Simulation summary

Crystal; Symmetry; Case; Theory; Remark; Result
HfO2; Pca21; Al on Hf's site next to Ta on Hf's site; HSE06 hybrid DFT; the host may rearrange around Al_Hf(+1); binding energy (positive if they attract) (Fermi level at the host's own trapped hole's level) 0.15 eV
β-Ga2O3; C2/m; In on Ga's site next to S on O's site; PBE0; "In_Ga–S_O(+4) may not be converged; S_O(+4) may not be converged; the host may rearrange around S_O(+4)"; binding energy (positive if they attract) (In_Ga(0) + S_O(+4) → In_Ga–S_O(+4)) -0.18 eV
indium gallium zinc oxide (InGaZnO4); #10; pair made of a Ga-on-Zn antisite and a W substitutional on In (Ga_Zn–W_In), compositionally ordered alloy; HSE06 hybrid DFT; "Ga_Zn–W_In(+4) may not be converged; W_In(+3) may not be converged"; binding energy (positive if they attract) (Ga_Zn(+1) + W_In(+3) → Ga_Zn–W_In(+4)) -0.73 eV
cadmium telluride (CdTe); -; pair made of a Na substitutional on Cd and a P substitutional on Te (Na_Cd–P_Te); HSE06 hybrid DFT; -; "binding energy (positive if they attract) (Na_Cd(-1) + P_Te(-1) + h⁺ → Na_Cd–P_Te(-1)) 0.41 eV; binding energy (positive if they attract) (Na_Cd(-1) + P_Te(-1) → Na_Cd–P_Te(-2)) -0.67 eV"